Computed values

* CsAlTe2 in C2/c: optPBE-vdW hole effective mass m_h* harmonically averaged over directions 0.924 m₀
* CuNCO in Cmcm: SCAN+rVV10 hole effective mass m_h* harmonically averaged over directions 1.109 m₀
* Cu2MoO4 in Fd-3m: r²SCAN (remark: doubtful) hole effective mass m_h* harmonically averaged over directions 2.237 m₀
* SnS2 in Fd-3m, +3.6% shear deformation between [001] and [110]: r²SCAN hole effective mass m_h* harmonically averaged over directions 0.844 m₀, strain energy per atom 3.713 meV/atom, shear stress 1.395 GPa
* hexagonal La2O3, +4.5% shear deformation between [1-100] and [0001]: r2SCAN+SOC (remark: doubtful) hole effective mass m_h* harmonically averaged over directions 1.619 m₀
* MgHfF6 in R-3: DFT-LDA (remark: doubtful) hole effective mass m_h* harmonically averaged over directions 3.336 m₀
* calcite-type InBO3 in R-3c, uniaxial [1-100] strain of -1%: DFT-LDA (remark: doubtful) hole effective mass m_h* harmonically averaged over directions 1.427 m₀
* AlIn2As3 in Cmc2_1: HISS hole effective mass m_h* harmonically averaged over directions 0.209 m₀, energy relative to the composition-weighted average of InAs and AlAs in their P63mc forms 0.313 meV/atom
* Sr2LaNbO6 in C2/m: GAM hole effective mass m_h* harmonically averaged over directions 3.659 m₀
* Sc2SiGeO7 in P2_1: HLE16 hole effective mass m_h* harmonically averaged over directions 2.719 m₀
* cinnabar-type HgSe, +3.6% shear deformation between [11-20] and [1-100]: LDA (VWN) hole effective mass m_h* harmonically averaged over directions 0.775 m₀; vs lab value: unstrained HgSe (zinc blende, F-43m): hole mass 0.78 m_e (single value)
* CsCN in Pmmn: r2SCAN+D3(BJ)-ATM (remark: doubtful) hole effective mass m_h* harmonically averaged over directions 2.281 m₀
* Pb3Hf2O7 in I4/mmm: MGGAC hole effective mass m_h* harmonically averaged over directions 0.539 m₀
* SnSiO4 in P4_122: PBEsol+D3(BJ) (remark: doubtful) hole effective mass m_h* harmonically averaged over directions 2.622 m₀
* zircon-type ScPO4 in I41/amd, +0.8% uniaxial strain along [100]: GGA-PBEsol (remark: doubtful) hole effective mass m_h* harmonically averaged over directions 2.509 m₀
* HfSn2S6 in R-3: vdW-DF hole effective mass m_h* harmonically averaged over directions 0.721 m₀, isotropic shear modulus μ (Hill approximation) 15.67 GPa, E_Hill 39.22 GPa, stiffness matrix element C11 99.13 GPa, stiffness matrix element C12 29.08 GPa
* Al4P2AsSb in I-4: SOGGA hole effective mass m_h* harmonically averaged over directions 0.274 m₀
* RbPCl6 in C2/m: r²SCAN hole effective mass m_h* harmonically averaged over directions 1.574 m₀
* C5H7Br2N5 in Pnma: sX-LDA (remark: doubtful) hole effective mass m_h* harmonically averaged over directions 2.148 m₀
* In2O3 in C2/m, +3% biaxial strain in the (001) plane, other dimensions held: r²SCAN (remark: doubtful) hole effective mass m_h* harmonically averaged over directions 1.575 m₀
* Hg4AsP7 in P1: HSE (remark: doubtful) hole effective mass m_h* harmonically averaged over directions 0.454 m₀
* Pb3Zn2Se2Te3 in R3m: r²SCAN hole effective mass m_h* harmonically averaged over directions 0.565 m₀
* wurtzite-stannite Cu2ZnSiS4, uniaxial [010] strain of +4.5%: GGA-PBEsol hole effective mass m_h* harmonically averaged over directions 0.726 m₀, strain energy per atom 10.43 meV/atom, σ_uniaxial (tensile > 0) 4.306 GPa
* InSeBr in P63mc: DFT-LDA hole effective mass m_h* harmonically averaged over directions 0.559 m₀
* Pb4CdS5 in R-3m: r²SCAN hole effective mass m_h* harmonically averaged over directions 0.261 m₀
* Pb2Ti4O9F2 in C2/m, -1% biaxial strain in the (010) plane: GGA-PBEsol hole effective mass m_h* harmonically averaged over directions 1.794 m₀, strain energy per atom 1.886 meV/atom, mean in-plane normal stress in the tension-positive convention -1.846 GPa
* BaSr3Te2Br4 in Pm: r2SCAN+D3(BJ) hole effective mass m_h* harmonically averaged over directions 0.811 m₀, maximum phonon frequency at Γ (simulation cell) 155.2 1/cm, energy relative to the composition-weighted average of Sr2TeBr2 and Ba2TeBr2 in their R-3m forms 4.083 meV/atom
* AgAlGeS4 in P1: r²SCAN (remark: doubtful) hole effective mass m_h* harmonically averaged over directions 1.254 m₀
* Ag2CdSnS3Se in Cm: mBJ hole effective mass m_h* harmonically averaged over directions 0.593 m₀, median energy of optical transitions 5.978 eV
* Mg2Al2Se3Te2 in P-3m1, two-dimensional crystal, layer number N = 1: r2SCAN+D3(BJ) hole effective mass m_h* harmonically averaged over directions 0.560 m₀